Computed values

* BiGa$_{3}$In (C2/m): r2SCAN DOS(E$_{F}$) (with SOC) 0.38 per eV per atom
* Mg$_{3}$Zr$_{2}$ (R$\bar{3}$m): rVV10 volume per atom 23.3 Å^3/atom
* Nb4Rh4BiSb3 (P-43m): PBEsol+DMFT maximum long-time d-shell magnetic moment in the paramagnetic phase 0.517 μ_B, largest instantaneous d-shell moment m$_{inst}$ 1.830 μ_B, mass enhancement factor 1.254
* BeZnGe2As4 (I-42m), Al on Ge's site: r2SCAN with HSE06 band edges acceptor level (0/-) above E$_{v}$ 0.02 eV, acceptor level (0/-) below E$_{c}$ 0.44 eV
* Cr$_{2}$N$_{4}$NbW$_{4}$Zr (I4mm): PBEsol+DMFT maximum long-time d-shell magnetic moment in the paramagnetic phase 0.092 μ_B, largest instantaneous d-shell moment m$_{inst}$ 1.808 μ_B, mass enhancement factor 1.056
* BaFe4As12 (Im-3): r2SCAN number of electrons in occupied 4p states per As atom 3.5, occupied As 4p band centre relative to E$_{F}$ -3.63 eV
* O$_{6}$SbTiY (P$\bar{3}$1c): HSE06 high-frequency dielectric constant ε$_{∞}$ 4.01, optical index n 2.00, birefringence 0.192, electronic zero-frequency reflectivity R(0) 0.112, electronic polarizability 13.5 Å³ per formula unit
* Fm-3m NiSi2(111) on P3221 CaIr2P2(0001): r2SCAN+rVV10 (remark: this method failed a lab check: work of separation) ideal work of separation 2.33 J m⁻²
* PdAuZn2 (Pmma): r2SCAN theoretical band gap including spin-orbit coupling 0.00 eV
* F$_{3}$NaPb (R3c): r2SCAN electron effective mass in the ab plane 0.73 m_e, c-axis electron effective mass 0.68 m_e
* K$_{3}$NbS$_{4}$ (Pnma): r2SCAN+rVV10 K rms displacement from equilibrium along a, ⟨u_a²⟩^(1/2), at 298 K 0.157 Å, K rms displacement from equilibrium along b, ⟨u_b²⟩^(1/2), at 298 K 0.195 Å, root-mean-square displacement of potassium along the c axis at 298 K 0.164 Å, Nb rms displacement from equilibrium along a, ⟨u_a²⟩^(1/2), at 298 K 0.113 Å, Nb rms displacement from equilibrium along b, ⟨u_b²⟩^(1/2), at 298 K 0.133 Å, root-mean-square displacement of niobium along the c axis at 298 K 0.115 Å
* F$_{6}$IrRbTl (P$\bar{3}$1c): r2SCAN energy above the convex hull 44 meV per atom, atomization energy per atom 3.81 eV atom⁻¹, volumetric mass density 6.19 g/cc, ΔH$_{f}$ (incl. SOC) -2.126 eV atom⁻¹